Computed values

YbCu4Al8 (I4/mmm) | r2SCAN | Cv (T = 50 K) 57 J/(mol K) | Cv (T = 100 K) 161 J/(mol K) | Cv (T = 200 K) 261 J/(mol K) | Cv (T = 298 K) 292 J/(mol K) | Cv (T = 600 K) 316 J/(mol K) | Cv (T = 1000 K) 321 J/(mol K)
Hf3O (R-3c) | r2SCAN | energy above the convex hull 6 meV per atom | cohesion energy 6.94 eV atom⁻¹ | density of states at the Fermi level 0.25 per eV per atom | unenhanced Sommerfeld coefficient γ 2.36 mJ/(mol K²) | volumetric mass density 13.36 g cm⁻³ | formation energy per atom including spin-orbit coupling -1.457 eV atom⁻¹
In3As2N (I-4m2) | PET-OMAD-S (machine-learned potential) | lowest zone-center optical phonon frequency (negative if imaginary) 42.56 cm^-1 | direction-averaged CLTE at room temperature 6.498 ×10⁻⁶ K⁻¹ | macroscopic Grüneisen parameter at room temperature 0.850 | heat capacity at constant pressure (300 K) 138.12 J/(mol K) | entropy at 298.15 K 207.42 J/(mol K)
Hf2Ti2GeSi (P4mm) | PBEsol+DMFT | γ 14.292 mJ/(mol K²)
V12Ge3Si (Pmmm) | r2SCAN | energy above the convex hull 0.0 meV per atom | cohesion energy 4.94 eV atom⁻¹ | density of states at the Fermi level 1.20 per eV per atom | unenhanced Sommerfeld coefficient γ 45.1 mJ/(mol K²) | volumetric mass density 6.77 g cm⁻³
ZrCo4Sn (F-43m) | r2SCAN | energy above the convex hull 103 meV per atom | cohesion energy 4.80 eV atom⁻¹ | density of states at the Fermi level 1.08 per eV per atom | unenhanced Sommerfeld coefficient γ 15.30 mJ/(mol K²) | volumetric mass density 8.86 g cm⁻³ | formation energy per atom including spin-orbit coupling -0.161 eV atom⁻¹
Zr5CuZn4 (P4/mmm) | r2SCAN | energy above the convex hull 21 meV per atom | cohesion energy 4.09 eV atom⁻¹ | density of states at the Fermi level 0.67 per eV per atom | unenhanced Sommerfeld coefficient γ 15.9 mJ/(mol K²) | volumetric mass density 7.16 g cm⁻³
LaVMnP2 (I-4m2) | PBEsol+DMFT | γ 25.995 mJ/(mol K²)
NiPdSi2 (Pmc21) | r2SCAN | energy above the convex hull 29 meV per atom | cohesion energy 5.00 eV atom⁻¹ | density of states at the Fermi level 0.25 per eV per atom | unenhanced Sommerfeld coefficient γ 2.36 mJ/(mol K²) | volumetric mass density 6.90 g cm⁻³
As0.15Te0.33Se0.26S0.26 glass | r²SCAN+rVV10 (remark: a learned potential made the glass) | phonon entropy Sph (T = 300 K) 5.16 k_B per atom | zero-point energy per atom 26.3 meV per atom
La2Pt4Al3 (Cmce) | r2SCAN | energy above the convex hull 56 meV per atom | cohesion energy 5.76 eV atom⁻¹ | density of states at the Fermi level 0.47 per eV per atom | unenhanced Sommerfeld coefficient γ 10.08 mJ/(mol K²) | volumetric mass density 11.02 g cm⁻³ | formation energy per atom including spin-orbit coupling -1.140 eV atom⁻¹
La2Ni2Rh (Immm) | r2SCAN | energy above the convex hull 51 meV per atom | cohesion energy 4.96 eV atom⁻¹ | density of states at the Fermi level 0.85 per eV per atom | unenhanced Sommerfeld coefficient γ 9.95 mJ/(mol K²) | volumetric mass density 8.46 g cm⁻³
V3FeN (Cmcm) | r2SCAN | energy above the convex hull 127 meV per atom | cohesion energy 5.27 eV atom⁻¹ | density of states at the Fermi level 0.75 per eV per atom | unenhanced Sommerfeld coefficient γ 8.85 mJ/(mol K²) | volumetric mass density 6.61 g cm⁻³
AgBiCl4 (P2/c) | r²SCAN, harmonic, at constant volume | Cv (r2SCAN, harmonic, T = 298 K) 144.6 J/(mol K)
LiHf3H8 (Pm-3m), element: H | r²SCAN, harmonic | r2SCAN ratio of the top to the bottom of the first phonon gap (1 if gapless) 1.85 | zero-point energy (ZPE) calculated with r2SCAN 157.8 meV per atom | r2SCAN phonon entropy Sph(298 K) 145 J/(mol K) | r2SCAN H-projected mean phonon frequency ⟨ω⟩ 1190 cm^-1 | hydrogen mean force constant ⟨F⟩ calculated with r2SCAN 86 N/m | single-axis r.m.s. atomic displacement √⟨u²⟩ of H at T = 0 K (r2SCAN meta-GGA) 0.1213 Å
C6H6N2O8U (Pc) | r²SCAN+rVV10 | entropy of lattice vibrations at 50 K 34 J/(mol K) | entropy of lattice vibrations at 100 K 97 J/(mol K) | entropy of lattice vibrations at 200 K 214 J/(mol K) | entropy of lattice vibrations at 298 K 310 J/(mol K) | entropy of lattice vibrations at 600 K 547 J/(mol K) | entropy of lattice vibrations at 1000 K 775 J/(mol K)
Y5Sb4S (I4/m) | r²SCAN+rVV10 | energy above the convex hull 23 meV per atom | cohesion energy 5.16 eV atom⁻¹ | density of states at the Fermi level 0.21 per eV per atom | unenhanced Sommerfeld coefficient γ 5.0 mJ/(mol K²) | volumetric mass density 5.75 g cm⁻³ | formation energy per atom including spin-orbit coupling -1.564 eV atom⁻¹
CrCo2Ni6 (Fmmm) | r2SCAN | energy above the convex hull 52 meV per atom | cohesion energy 4.50 eV atom⁻¹ | density of states at the Fermi level 0.80 per eV per atom | unenhanced Sommerfeld coefficient γ 16.92 mJ/(mol K²) | volumetric mass density 8.93 g cm⁻³
TiIn2Sn (P2/m) | PET-OMat, harmonic, at constant volume, on a structure that the potential relaxed and DFT didn't | harmonic phonon heat capacity at 298 K calculated with a machine-learned potential 96.8 J/(mol K)
RbCuCo2Br8 (P-3) | r²SCAN+U+rVV10 | energy above the convex hull 75 meV per atom | density of states at the Fermi level 0.20 per eV per atom | unenhanced Sommerfeld coefficient γ 5.5 mJ/(mol K²) | volumetric mass density 4.53 g cm⁻³
Ni2SbSe2 (P63/mmc) | r²SCAN+rVV10 | energy above the convex hull 29 meV per atom | cohesion energy 3.92 eV atom⁻¹ | density of states at the Fermi level 0.40 per eV per atom | unenhanced Sommerfeld coefficient γ 4.70 mJ/(mol K²) | volumetric mass density 7.31 g cm⁻³ | formation energy per atom including spin-orbit coupling -0.316 eV atom⁻¹
alpha-cristobalite BeF2 | r2SCAN | Cv (T = 50 K) 9.0 J/(mol K) | Cv (T = 100 K) 20.7 J/(mol K) | Cv (T = 200 K) 37.8 J/(mol K) | Cv (T = 298 K) 49.5 J/(mol K) | Cv (T = 600 K) 65.7 J/(mol K) | Cv (T = 1000 K) 71.1 J/(mol K) [measured: BeF2 (phase not stated): heat capacity 51.8 J/(mol K) (298 K)]
TaNbAl4 (F-43m) | PBEsol+DMFT | γ 9.018 mJ/(mol K²)
amorphous Si89La11 oxynitride with 65% N | r²SCAN+rVV10 (remark: a learned potential made the glass) | phonon entropy Sph (T = 300 K) 1.50 k_B per atom | zero-point energy per atom 104 meV per atom
V2RhAu (P4/mmm) | r2SCAN | energy above the convex hull 78 meV per atom | cohesion energy 4.79 eV atom⁻¹ | density of states at the Fermi level 0.83 per eV per atom | unenhanced Sommerfeld coefficient γ 7.84 mJ/(mol K²) | volumetric mass density 11.54 g cm⁻³ | formation energy per atom including spin-orbit coupling -0.269 eV atom⁻¹
CdO (P63/mmc) | r2SCAN | entropy of lattice vibrations at 50 K 6.4 J/(mol K) | entropy of lattice vibrations at 100 K 18.4 J/(mol K) | entropy of lattice vibrations at 200 K 39.8 J/(mol K) | entropy of lattice vibrations at 298 K 56.0 J/(mol K) | entropy of lattice vibrations at 600 K 88.2 J/(mol K) | entropy of lattice vibrations at 1000 K 113.2 J/(mol K) [measured: CdO (monteponite, Fm-3m): standard entropy 54.8 J/(mol K) (298.15 K)]
Fe4Rh3Pd (P4/mmm) | r2SCAN | energy above the convex hull 45 meV per atom | cohesion energy 5.06 eV atom⁻¹ | density of states at the Fermi level 0.73 per eV per atom | unenhanced Sommerfeld coefficient γ 13.68 mJ/(mol K²) | volumetric mass density 9.79 g cm⁻³
Sr3In3Ga8 (Immm) | r2SCAN | energy above the convex hull 61 meV per atom | cohesion energy 2.94 eV atom⁻¹ | density of states at the Fermi level 0.31 per eV per atom | unenhanced Sommerfeld coefficient γ 10.1 mJ/(mol K²) | volumetric mass density 5.99 g cm⁻³
BaZn2Ga2 (I4/mmm) | r2SCAN | energy above the convex hull 20 meV per atom | cohesion energy 2.52 eV atom⁻¹ | density of states at the Fermi level 0.39 per eV per atom | unenhanced Sommerfeld coefficient γ 4.55 mJ/(mol K²) | volumetric mass density 6.18 g cm⁻³
Sr6Ag3Au (P21/m) | r2SCAN | energy above the convex hull 58 meV per atom | cohesion energy 2.58 eV atom⁻¹ | density of states at the Fermi level 0.75 per eV per atom | unenhanced Sommerfeld coefficient γ 17.6 mJ/(mol K²) | volumetric mass density 4.73 g cm⁻³ | formation energy per atom including spin-orbit coupling -0.297 eV atom⁻¹
MgAu3Al (Pmmm) | r2SCAN | energy above the convex hull 57 meV per atom | cohesion energy 3.52 eV atom⁻¹ | density of states at the Fermi level 0.27 per eV per atom | unenhanced Sommerfeld coefficient γ 3.10 mJ/(mol K²) | volumetric mass density 11.78 g cm⁻³ | formation energy per atom including spin-orbit coupling -0.420 eV atom⁻¹
Bi2MgTiO6 (R3) | r2SCAN | entropy of lattice vibrations at 50 K 25 J/(mol K) | entropy of lattice vibrations at 100 K 67 J/(mol K) | entropy of lattice vibrations at 200 K 153 J/(mol K) | entropy of lattice vibrations at 298 K 226 J/(mol K) | entropy of lattice vibrations at 600 K 380 J/(mol K) | entropy of lattice vibrations at 1000 K 502 J/(mol K)